Computed values

Crystal & Symmetry & Method & Volume [Å³ per atom] \\
\hline
V3Ga2O8 & No. 64 & r2SCAN & 10.7 \\